Computed values

| Formula | Space group | System | Method | Remark | Result |
|---|---|---|---|---|---|
| monoclinic K3IBr6 | P2_1/c, no. 14 | - | r²SCAN+rVV10 | - | calculated direct band gap with SOC 1.82 eV |
| hexagonal ScPdAl | P-62m, no. 189 | - | DFT (r2SCAN) | - | Sc 3d projected DOS at the Fermi level (states/eV per Sc atom) 0.97; Pd 4d projected DOS at the Fermi level (states/eV per Pd atom) 0.16; Al 3p projected DOS at the Fermi level (states/eV per Al atom) 0.70 |
| tetragonal CaAu4Bi4 | I4/m, no. 87 | - | r²SCAN+rVV10 | - | rigidity modulus 9.4 GPa; Young's modulus (Y) 26.6 GPa; Poisson ratio (ν) 0.42; density 11.7 g cm⁻³; incompressibility K 52.4 GPa; universal anisotropy factor AU 2.6 |
| monoclinic Mo4C | P2/m, no. 10 | - | DFT (r2SCAN) | - | density 9.46 g cm⁻³; E_compound − E_competing phases 217 meV atom⁻¹; cohesive energy 5.89 eV/atom; density of states at the Fermi level 0.70 per eV per atom |
| tetragonal TaZn2Tl | P4/mmm, no. 123 | - | DFT-PBEsol | - | ΔEf 0.22 eV/atom |
| monoclinic BaV2O4(SeO3)2·H2O | P2_1/c, no. 14 | - | DFT (r2SCAN) | - | number of 4p electrons per selenium atom in filled states 2.1; Se 4p-band center vs. VBM (occupied states) -4.55 eV; number of 2p electrons per oxygen atom in filled states 4.8; O 2p-band center vs. VBM (occupied states) -2.51 eV |
| cubic ScCu6O8 | Fm-3m, no. 225 | Sc_i^×, 30-atom cell | DFT (r2SCAN) | - | DOS near EF (about ±0.4 eV) 0.423 states/eV per atom |
| monoclinic Mo2SSe2Te | Pm, no. 6 | -2% biaxial strain in the (001) plane | SevenNet-l3i5+D3(BJ) (machine-learned potential) | - | energy relative to the unstrained structure 9.633 meV atom⁻¹; ⟨σ∥⟩ (tension positive) -3.896 GPa |
| orthorhombic Ag3Al4 | Imm2, no. 44 | - | DFT (r2SCAN) | - | lightness (L*) 90; a* coordinate in CIELAB color space 0.00; CIELAB b* 0.00; CIE 1976 a,b chroma 1 |
| dmitryivanovite (CaAl2O4) | - | - | DFT (r2SCAN) | - | ⟨q_Bader⟩(Ca) 1.64 e; ⟨q_Bader⟩(Al) 2.56 e; ⟨q_Bader⟩(O) -1.69 e |
| tetragonal CdHg2ZnTe4 | P-42m, no. 111 | - | vdW-DF2 | - | calculated highest occupied to lowest unoccupied eigenvalue gap 0.000 eV |
| spinel CuHf2S4 | - | - | DFT (r2SCAN) | - | elastic stiffness C11 143 GPa; elastic stiffness C12 76.5 GPa; elastic stiffness C44 39.9 GPa |
| Fm-3m Cu(111) on R-3m Bi2GeTe4(0001) | - | - | r²SCAN+rVV10 | this method failed a lab check: work of separation | ideal work of separation 1.10 J m⁻² |
| hexagonal Sc3Ru2In3 | P-62m, no. 189 | - | DFT (r2SCAN) | - | ΔEf -0.48 eV/atom |
| tetragonal IrSi2 | I4/mcm, no. 140 | - | hybrid DFT (HSE06) | - | wavenumber of the lowest-lying optical phonon at the Brillouin zone centre (negative if imaginary) 91.48 cm⁻¹ |
| orthorhombic TiPdGe | Pnma, no. 62 | (210) surface, Ge termination above Ti | DFT (r2SCAN) | - | isotropic part of the surface stress tensor (positive for tension) 1.9 N/m |
| monoclinic Sr2Y3Te6 | C2/m, no. 12 | - | r²SCAN+rVV10 | - | reflectance at 450 nm 33 %; reflectance at 550 nm 24 %; reflectance at 633 nm 20 %; reflectance at 650 nm 20 % |
| monoclinic CaLaMgTaO6 | Pc, no. 7 | - | DFT (r2SCAN) | - | Raman shift of the strongest line 777 cm⁻¹; percent area of the most intense Raman band 19; absolute Raman efficiency of the dominant peak 93 ×10⁻⁹ per cm per sr; Raman scattering efficiency integrated over the whole spectrum 480 ×10⁻⁹ per cm per sr; average electronic contribution to the dielectric constant 4.16 |
| orthorhombic Pd4CuAl | Cmmm, no. 65 | - | DFT (r2SCAN) | - | ε″ (interband, 3 eV) 9.7; ε″ (interband, 5 eV) 5.2 |
| hexagonal Au2Ga2Sn | P6_3/mmc, no. 194 | - | DFT (r2SCAN) | - | ε″ (interband, 0.5 eV) 72; ε″ (interband, 0.75 eV) 51; ε″ (interband, 1 eV) 35; ε″ (interband, 1.25 eV) 38; ε″ (interband, 1.5 eV) 42; ε″ (interband, 2 eV) 33 |
| orthorhombic La3Si | Pnma, no. 62 | - | DFT (r2SCAN) | - | density 5.67 g cm⁻³ |
| YIr2GaSi | P4/nmm | - | DFT (r2SCAN) | - | atomic volume 17.1 Å³ per atom |
| rhombohedral KRuF6 | R-3m, no. 166 | - | DFT (r2SCAN) | - | TN 7.7 K; T_MFA 11 K; Curie–Weiss temperature -11 K; bandwidth of spin-wave excitations 1.9 meV; largest spin-wave velocity 0.85 km/s |
| hexagonal Y2HfScZn12 | P-6m2, no. 187 | - | MACE-MPA-0 (machine-learned potential) | - | wavenumber of the lowest-lying optical phonon at the Brillouin zone centre (negative if imaginary) 37.89 cm⁻¹ |